Computed values

hexagonal SrAuBi (space group P6_3/mmc) by SevenNet-l3i5 (machine-learned potential) -> cell volume 186.5 Å³, number of atoms in the cell 6
hexagonal MgCdZnSe3 (space group P6_3mc) by PET-OMAD-S (machine-learned potential) -> cell volume 306.3 Å³, number of atoms in the cell 12, volume per atom 25.52 Å³